Computed values

DFT (r2SCAN) gives Ir8As23P in Pm a net moment per formula unit of 0.00 μB.